Simulation summary

Task: estimate the r2SCAN+rVV10 with HSE06 band edges result for a vacancy on the Se sublattice (V_Se) in AgHg2InSe4 (Cm) (site 2a at 0.82 0 0.81, in the growth that favours it most).
Answer: defect formation energy at mid-gap 0.43 eV

Task: estimate the PBEsol result for Na2BaSiTe4 (I-42m) (on the lattice of Na2BaSiSe4).
Answer: lowest optical phonon frequency at Γ (imaginary shown as negative) -49.71 cm-1

Q: What does r2SCAN+rVV10 give for AlSb(110) deposited on LuNiSb(110)?
A: The interface separation energy is 1.97 J m⁻², the smallest cross-interface atomic separation is 2.65 Å and the interfacial dipole is 0.241 eV.

Q: What does r2SCAN give for PdPt2F9 (C2)?
A: The energy above the convex hull is 79 meV atom⁻¹, the crystal binding energy relative to isolated atoms is 3.33 eV atom⁻¹, the mass density is 6.73 g cm⁻³ and the formation energy E_f calculated with spin–orbit coupling (SOC) is -1.409 eV atom⁻¹.

Q: What does r2SCAN with HSE06 band edges give for a B-on-S antisite (B_S) in sodium metathioborate (R-3c) (site 18e at 0.88 0 0.25)?
A: The (+2/+1) charge transition level above the VBM is 0.57 eV, the (+2/+1) charge transition level below the CBM is 2.93 eV, the (0/-1) charge transition level above the VBM is 1.89 eV, the (0/-1) charge transition level below the CBM is 1.60 eV, the (-1/-2) charge transition level above the VBM is 3.34 eV and the (-1/-2) charge transition level below the CBM is 0.15 eV.

Task: estimate the r2SCAN result for CoTa3S6 (P6_322).
Answer: Co-site Vzz 4.66 ×10²¹ V/m², EFG asymmetry parameter η at the Co site 0.05, magnitude of the Co quadrupole coupling constant 47.3 MHz, highest nuclear quadrupole resonance frequency of cobalt 10.1 MHz, S-site Vzz 3.23 ×10²¹ V/m² and EFG asymmetry parameter η at the S site 0.44

Q: What does r2SCAN+U give for CoIrO4 (Cmmm)?
A: The saturation magnetic polarisation Js is 0.36 T and the spin polarisation at the Fermi level is -58 %.

Q: What does r2SCAN give for a defect pair of substitutional S on the O site and substitutional Mg on the Ga site (S_O–Mg_Ga) in beta-gallium sesquioxide (C2/m)?
A: The metastable (+3/+2) charge transition level above the VBM is 1.47 eV, the metastable (+2/+1) charge transition level above the VBM is 0.11 eV, the metastable (+1/0) charge transition level above the VBM is 1.28 eV and the metastable (0/-1) charge transition level above the VBM is 0.96 eV.

Task: estimate the r2SCAN result for BaMg2ZnGe (I4mm).
Answer: mean net atomic charge of Ba from Bader analysis 1.19 e, mean net atomic charge of Mg from Bader analysis 1.33 e, mean net atomic charge of Zn from Bader analysis -1.60 e and mean net atomic charge of Ge from Bader analysis -2.26 e

Task: estimate the r2SCAN+U result for Mn6O5F7 (P1).
Answer: compression modulus 89 GPa

Task: estimate the r2SCAN+rVV10 and r2SCAN result for BaZnGeSe4 (Ama2).
Answer: mean longitudinal optical phonon energy 22 meV

Task: estimate the r2SCAN+rVV10 result for KBa2Ag3Te6 (Pmmn).
Answer: width of the transparency window above the lowest plasmon 0.02 eV, hyperbolic bandwidth 1.60 eV, chroma C* 16, L* colour parameter 48, a* 10 and CIELAB b* -12

Q: What does HSE06 give for Sc3InAl2N6 (Cm)?
A: The calculated largest gap near EF is 2.467 eV and the calculated HOMO-LUMO gap is 2.467 eV.

Task: estimate the r2SCAN result for BaMgPt (P4/nmm).
Answer: V/N 27.2 A^3/atom

Q: What does r2SCAN with HSE06 band edges give for K on Ba's site in BaZn2(PO4)2 (P21/c) (remark: further charges may be stable)?
A: The N_unpaired (q = 0) is 1 and the N_unpaired (q = -1) is 0.00.

Q: What does CAM-B3LYP give for HfSnS4 (P-3m1) (+0.5% biaxial strain in the (0001) plane)?
A: The calculated band-gap energy is 4.71 eV.